Computed values

With r2SCAN+rVV10, we obtain for C16H15 in P-1, No. 2 an average net Bader charge per C atom of -0.02 e and an average net Bader charge per H atom of 0.02 e.
Calculations on conduction electrons in FPSrZn in P4/nmm, No. 129 with r2SCAN + SOC yield a Seebeck coefficient α for a doping density of 1e+18/cm³ at 300 K of -380 μV K⁻¹, a Seebeck coefficient α for a doping density of 1e+19/cm³ at 300 K of -194 μV K⁻¹ and a Seebeck coefficient α for a doping density of 1e+20/cm³ at 300 K of -59 μV K⁻¹.
With r²SCAN, we obtain for Fe3Rh3V2 in Pmmm, No. 47 a mass density of 9.16 g/cm3.
With r2SCAN + SOC, we obtain for Ca4N2S in Cmcm, No. 63 a S_undoped(900 K) with DOS scattering of -724 μV K⁻¹.